Computed values

r²SCAN predicts that Ta3Nb4V (P4/mmm) has a theoretical Eg of 0.00 eV.